Compound & Space group & Theory & Result \\
\hline
Cd$_2$Pb$_3$S$_5$ & C2/m, #12 & r2SCAN & unit cell volume (20 atoms) 483.5 Å³; volume per atom 24.18 Å³ \\
rubidium fluoride & Amm2, #38 & r²SCAN+rVV10 & cell volume 631.4 Å³; number of atoms in the cell 32; volume per atom 19.73 Å³ \\